We ran r²SCAN+rVV10 on LaH2(111) (Fm-3m) grown on TaNi2(110) (I4/mmm) and found that its work of separation is 2.36 J/m², its shortest distance across is 1.98 Å and its contact potential is -2.13 eV.